First-principles data

[HSE06 + SOC] monoclinic Ba₆TeSe₃S₂ (C2/m), conduction electrons: thermopower S with 1e+18 carriers/cm³ at 600 K = -584 uV/K, thermopower S with 1e+19 carriers/cm³ at 600 K = -386 uV/K, thermopower S with 1e+20 carriers/cm³ at 600 K = -198 uV/K, thermopower S with 1e+21 carriers/cm³ at 600 K = -58 uV/K
[HSE06 + SOC] Bi2Sn3Te2S4 (R-3m), electrons: thermopower S with 1e+19 carriers/cm³ at 600 K = -112 uV/K, thermopower S with 1e+20 carriers/cm³ at 600 K = -84 uV/K
[HSE06 + SOC] rhombohedral La₂OSeF₂ (R-3m), hole transport: thermopower S with 1e+18 carriers/cm³ at 600 K = 613 uV/K, thermopower S with 1e+19 carriers/cm³ at 600 K = 415 uV/K, thermopower S with 1e+20 carriers/cm³ at 600 K = 224 uV/K, thermopower S with 1e+21 carriers/cm³ at 600 K = 86 uV/K
[r2SCAN + SOC] Sr2Hf3O8 (C2/m), holes: thermopower S with 1e+18 carriers/cm³ at 600 K = 776 uV/K, thermopower S with 1e+19 carriers/cm³ at 600 K = 578 uV/K, thermopower S with 1e+20 carriers/cm³ at 600 K = 380 uV/K, thermopower S with 1e+21 carriers/cm³ at 600 K = 188 uV/K
[HSE06 + SOC] ScHCl (R-3m), holes: thermopower S with 1e+18 carriers/cm³ at 600 K = -33 uV/K, thermopower S with 1e+19 carriers/cm³ at 600 K = -33 uV/K, thermopower S with 1e+20 carriers/cm³ at 600 K = -28 uV/K, thermopower S with 1e+21 carriers/cm³ at 600 K = 20 uV/K
[r2SCAN + SOC] tetragonal hafnium titanium oxide (Hf₂TiO₆) (P4₂/mnm), hole transport: thermopower S with 1e+18 carriers/cm³ at 600 K = 675 uV/K, thermopower S with 1e+19 carriers/cm³ at 600 K = 477 uV/K, thermopower S with 1e+20 carriers/cm³ at 600 K = 281 uV/K, thermopower S with 1e+21 carriers/cm³ at 600 K = 110 uV/K
[HSE06 + SOC] La2MoO6 (I-42m), electrons: thermopower S with 1e+18 carriers/cm³ at 600 K = -818 uV/K, thermopower S with 1e+19 carriers/cm³ at 600 K = -620 uV/K, thermopower S with 1e+20 carriers/cm³ at 600 K = -421 uV/K, thermopower S with 1e+21 carriers/cm³ at 600 K = -222 uV/K
[r2SCAN + SOC] monoclinic Mg(BF₄)F (C2/c), hole transport (remark: The holes are so heavy that they may hop rather than move in bands, which the calculation assumes): thermopower S with 1e+18 carriers/cm³ at 600 K = 893 uV/K, thermopower S with 1e+19 carriers/cm³ at 600 K = 694 uV/K, thermopower S with 1e+20 carriers/cm³ at 600 K = 496 uV/K, thermopower S with 1e+21 carriers/cm³ at 600 K = 297 uV/K
[r2SCAN + SOC] monoclinic gallium(III) sulfide (Cm), hole transport: thermopower S with 1e+18 carriers/cm³ at 600 K = 697 uV/K, thermopower S with 1e+19 carriers/cm³ at 600 K = 498 uV/K, thermopower S with 1e+20 carriers/cm³ at 600 K = 301 uV/K, thermopower S with 1e+21 carriers/cm³ at 600 K = 114 uV/K
[HSE06 + SOC] BaMgF4 (Cmc21), electrons: thermopower S with 1e+18 carriers/cm³ at 600 K = -502 uV/K, thermopower S with 1e+19 carriers/cm³ at 600 K = -306 uV/K, thermopower S with 1e+20 carriers/cm³ at 600 K = -130 uV/K
[r2SCAN + SOC] TiSnO4 (Cmmm), holes: thermopower S with 1e+18 carriers/cm³ at 600 K = 654 uV/K, thermopower S with 1e+19 carriers/cm³ at 600 K = 456 uV/K, thermopower S with 1e+20 carriers/cm³ at 600 K = 262 uV/K, thermopower S with 1e+21 carriers/cm³ at 600 K = 102 uV/K
[HSE06 + SOC] orthorhombic mercury cadmium sulfide (HgCdS₂) (Pna2₁), conduction electrons: thermopower S with 1e+18 carriers/cm³ at 600 K = -322 uV/K, thermopower S with 1e+19 carriers/cm³ at 600 K = -145 uV/K, thermopower S with 1e+20 carriers/cm³ at 600 K = -46 uV/K